Calculated properties

Formula & Space group & Method & Result \\
\hline
D1a WNi4 & - & MACE-MPA-0 (machine-learned potential) & cell volume V (Z = 2) 117.7 Å³ \\
Rb3PdF6 & #14 & r2SCAN & cell volume V 378.6 Å³; number of atoms in the cell 20 \\
Sb4Te2S & R-3m & rev-vdW-DF2 & cell volume V (hexagonal axes) 634.2 Å³; number of formula units Z 3; volume per atom 30.20 Å³ \\
ScBiTe & #129 & r²SCAN+SOC & cell volume V (6 atoms) 164.7 Å³; volume per atom 27.45 Å³ \\
Ni4CuSe8 & #216 & PET-OMat-S (machine-learned potential) & cell volume V 1018 Å³; number of atoms in the cell 52 \\
HoN & Fm-3m & MACE-MPA-0 (machine-learned potential) & cell volume V 115.8 Å³; number of formula units Z 4 \\
Ag2Al2STeSe2 & C2 & PET-MAD-S 1.6 (machine-learned potential) & cell volume V 401.7 Å³; number of atoms in the cell 16 \\
Li4Ni3Sb(PO4)4 & #6 & r²SCAN+U & cell volume V 300.7 Å³; number of atoms in the cell 28 \\